{"compound": "AuIr4Y5", "space_group": "P4/mmm, no. 123", "method": "DFT (r2SCAN)", "plasma frequency ω_p [eV]": 4.22, "rms band velocity at the Fermi level [×10⁵ m/s]": 7.18, "ρ·λ [×10⁻¹⁶ Ω m²]": 20.8, "minimum plasma frequency [eV]": 4.11, "ħω_p (max) [eV]": 4.42, "resistivity–mean free path product along the best axis [×10⁻¹⁶ Ω m²]": 20.3}
{"compound": "La2NiP2", "space_group": "P63/mmc, no. 194", "method": "DFT (r2SCAN)", "plasma frequency ω_p [eV]": 1.86, "rms band velocity at the Fermi level [×10⁵ m/s]": 3.33, "ρ·λ [×10⁻¹⁶ Ω m²]": 49.2, "minimum plasma frequency [eV]": 1.33, "ħω_p (max) [eV]": 2.08, "resistivity–mean free path product along the best axis [×10⁻¹⁶ Ω m²]": 39.8}
{"compound": "ScPd5In4", "space_group": "P4/mmm", "method": "DFT (r2SCAN)", "plasma frequency ω_p [eV]": 6.04, "rms band velocity at the Fermi level [×10⁵ m/s]": 8.14, "ρ·λ [×10⁻¹⁶ Ω m²]": 11.4, "minimum plasma frequency [eV]": 5.15, "ħω_p (max) [eV]": 6.44, "resistivity–mean free path product along the best axis [×10⁻¹⁶ Ω m²]": 10.2}
{"compound": "NiRh5Ta2", "space_group": "Pbam, no. 55", "method": "DFT (r2SCAN)", "plasma frequency ω_p [eV]": 3.92, "rms band velocity at the Fermi level [×10⁵ m/s]": 3.55, "ρ·λ [×10⁻¹⁶ Ω m²]": 12.9, "minimum plasma frequency [eV]": 3.84, "ħω_p (max) [eV]": 4.02, "resistivity–mean free path product along the best axis [×10⁻¹⁶ Ω m²]": 12.0}
{"compound": "La6RhRu2", "space_group": "C2/m, no. 12", "method": "DFT (r2SCAN)", "plasma frequency ω_p [eV]": 3.09, "rms band velocity at the Fermi level [×10⁵ m/s]": 4.07, "ρ·λ [×10⁻¹⁶ Ω m²]": 22.2, "minimum plasma frequency [eV]": 2.64, "ħω_p (max) [eV]": 3.30, "resistivity–mean free path product along the best axis [×10⁻¹⁶ Ω m²]": 19.7}
{"compound": "AuCu2Pt", "space_group": "P4/mmm, no. 123", "method": "DFT (r2SCAN)", "plasma frequency ω_p [eV]": 6.55, "rms band velocity at the Fermi level [×10⁵ m/s]": 9.25, "ρ·λ [×10⁻¹⁶ Ω m²]": 11.2, "minimum plasma frequency [eV]": 6.34, "ħω_p (max) [eV]": 6.93, "resistivity–mean free path product along the best axis [×10⁻¹⁶ Ω m²]": 9.98}
{"compound": "Co4Fe5Ge", "space_group": "C2/m, no. 12", "method": "DFT (r2SCAN)", "plasma frequency ω_p [eV]": 4.83, "rms band velocity at the Fermi level [×10⁵ m/s]": 5.77, "ρ·λ [×10⁻¹⁶ Ω m²]": 14.9, "minimum plasma frequency [eV]": 4.58, "ħω_p (max) [eV]": 5.01, "resistivity–mean free path product along the best axis [×10⁻¹⁶ Ω m²]": 13.5}
{"compound": "Ge2LaPd2Sc", "space_group": "P-3m1, no. 164", "method": "DFT (r2SCAN)", "plasma frequency ω_p [eV]": 4.12, "rms band velocity at the Fermi level [×10⁵ m/s]": 6.05, "ρ·λ [×10⁻¹⁶ Ω m²]": 18.0, "minimum plasma frequency [eV]": 3.86, "ħω_p (max) [eV]": 4.24, "resistivity–mean free path product along the best axis [×10⁻¹⁶ Ω m²]": 17.5}
{"compound": "Mg5Pt2", "space_group": "Ibam, no. 72", "method": "DFT (r2SCAN)", "plasma frequency ω_p [eV]": 5.90, "rms band velocity at the Fermi level [×10⁵ m/s]": 8.28, "ρ·λ [×10⁻¹⁶ Ω m²]": 12.6, "minimum plasma frequency [eV]": 5.36, "ħω_p (max) [eV]": 6.58, "resistivity–mean free path product along the best axis [×10⁻¹⁶ Ω m²]": 10.7}
{"compound": "Rh12Si7Sr2", "space_group": "P-6, no. 174", "method": "DFT (r2SCAN)", "plasma frequency ω_p [eV]": 2.06, "rms band velocity at the Fermi level [×10⁵ m/s]": 2.28, "ρ·λ [×10⁻¹⁶ Ω m²]": 28.8, "minimum plasma frequency [eV]": 1.75, "ħω_p (max) [eV]": 2.56, "resistivity–mean free path product along the best axis [×10⁻¹⁶ Ω m²]": 17.6}
{"compound": "Rh2TaIn", "space_group": "Pmmm", "method": "DFT (r2SCAN)", "plasma frequency ω_p [eV]": 5.04, "rms band velocity at the Fermi level [×10⁵ m/s]": 5.07, "ρ·λ [×10⁻¹⁶ Ω m²]": 10.3, "minimum plasma frequency [eV]": 3.27, "ħω_p (max) [eV]": 5.85, "resistivity–mean free path product along the best axis [×10⁻¹⁶ Ω m²]": 7.54}
{"compound": "Cu2GeLaSi", "space_group": "I4mm, no. 107", "method": "DFT (r2SCAN)", "plasma frequency ω_p [eV]": 4.99, "rms band velocity at the Fermi level [×10⁵ m/s]": 7.62, "ρ·λ [×10⁻¹⁶ Ω m²]": 15.4, "minimum plasma frequency [eV]": 4.93, "ħω_p (max) [eV]": 5.10, "resistivity–mean free path product along the best axis [×10⁻¹⁶ Ω m²]": 13.5}
{"compound": "CLa3Te2", "space_group": "C2/c, no. 15", "method": "r2SCAN+rVV10", "plasma frequency ω_p [eV]": 2.54, "rms band velocity at the Fermi level [×10⁵ m/s]": 4.09, "ρ·λ [×10⁻¹⁶ Ω m²]": 32.3, "minimum plasma frequency [eV]": 2.18, "ħω_p (max) [eV]": 2.71, "resistivity–mean free path product along the best axis [×10⁻¹⁶ Ω m²]": 29.0}
{"compound": "IrMnO8Rh2", "space_group": "Cmmm, no. 65", "method": "r2SCAN+U", "plasma frequency ω_p [eV]": 1.95, "rms band velocity at the Fermi level [×10⁵ m/s]": 2.13, "ρ·λ [×10⁻¹⁶ Ω m²]": 29.3, "minimum plasma frequency [eV]": 1.82, "ħω_p (max) [eV]": 2.16, "resistivity–mean free path product along the best axis [×10⁻¹⁶ Ω m²]": 24.6}
{"compound": "Ca3Pt2", "space_group": "P-3m1, no. 164", "method": "DFT (r2SCAN)", "plasma frequency ω_p [eV]": 3.16, "rms band velocity at the Fermi level [×10⁵ m/s]": 5.19, "ρ·λ [×10⁻¹⁶ Ω m²]": 26.0, "minimum plasma frequency [eV]": 3.02, "ħω_p (max) [eV]": 3.43, "resistivity–mean free path product along the best axis [×10⁻¹⁶ Ω m²]": 21.9}
{"compound": "Mn8Mo3Ru", "space_group": "P3m1, no. 156", "method": "DFT (r2SCAN)", "plasma frequency ω_p [eV]": 1.44, "rms band velocity at the Fermi level [×10⁵ m/s]": 1.07, "ρ·λ [×10⁻¹⁶ Ω m²]": 28.6, "minimum plasma frequency [eV]": 1.19, "ħω_p (max) [eV]": 1.54, "resistivity–mean free path product along the best axis [×10⁻¹⁶ Ω m²]": 25.0}